DFT results

F-43m AlAs(110) contacted by Fd-3m YNi2(110) by r²SCAN+rVV10 with HSE06 band edges (remark: this method failed a lab check: a barrier's change between two metals on one substrate) → n-SBH 1.07 eV, p-SBH 0.91 eV
InGaAs2(001)/Cd interface by r²SCAN with HSE06 band edges (remark: this method failed a lab check: a barrier's change between two contacts on one III–V crystal; this method failed a lab check: a barrier's change between two nitrides or other such compounds on Si or Ge) → n-SBH 0.20 eV, p-SBH 0.31 eV
SiGe(110)/Pt2Si interface by r²SCAN with HSE06 band edges → n-SBH 0.890 eV, p-SBH 0.144 eV
P-3m1 Sc2C(01-11) on F-43m TbNiSb(110) by r²SCAN+rVV10 with HSE06 band edges (remark: this method failed a lab check: a barrier's change between two metals on one substrate; 4f levels left out) → n-SBH 0.18 eV, p-SBH 0.26 eV